{"compound": "Na2SrAu2", "space_group": "P42/mnm", "method": "a learned potential, on a structure that the potential relaxed and DFT didn't", "volume by a learned potential, on a structure that it relaxed and DFT didn't [Å³ per atom]": 26.42, "formation energy by a learned potential, on a structure that it relaxed and DFT didn't [eV per atom]": -0.313, "energy above rivals by a learned potential, on a structure that it relaxed and DFT didn't [meV per atom]": 72}
{"compound": "Sc₅Na₂B₈O₂", "space_group": "R3̄m", "method": "a learned potential, on a structure that the potential relaxed and DFT didn't", "volume by a learned potential, on a structure that it relaxed and DFT didn't [Å³ per atom]": 11.41, "formation energy by a learned potential, on a structure that it relaxed and DFT didn't [eV per atom]": -1.311, "energy above rivals by a learned potential, on a structure that it relaxed and DFT didn't [meV per atom]": 69}
{"compound": "BeNi₃P₂", "space_group": "Pmc2₁", "method": "a learned potential, on a structure that the potential relaxed and DFT didn't", "volume by a learned potential, on a structure that it relaxed and DFT didn't [Å³ per atom]": 10.86, "formation energy by a learned potential, on a structure that it relaxed and DFT didn't [eV per atom]": -0.354, "energy above rivals by a learned potential, on a structure that it relaxed and DFT didn't [meV per atom]": 141}
{"compound": "Ca₂SrO₄", "space_group": "I4/mmm", "method": "a learned potential, on a structure that the potential relaxed and DFT didn't", "volume by a learned potential, on a structure that it relaxed and DFT didn't [Å³ per atom]": 13.99, "formation energy by a learned potential, on a structure that it relaxed and DFT didn't [eV per atom]": -2.763, "energy above rivals by a learned potential, on a structure that it relaxed and DFT didn't [meV per atom]": 70}
{"compound": "TaMg₂N₃", "space_group": "Immm", "method": "a learned potential, on a structure that the potential relaxed and DFT didn't", "volume by a learned potential, on a structure that it relaxed and DFT didn't [Å³ per atom]": 10.21, "formation energy by a learned potential, on a structure that it relaxed and DFT didn't [eV per atom]": -1.211, "energy above rivals by a learned potential, on a structure that it relaxed and DFT didn't [meV per atom]": 24}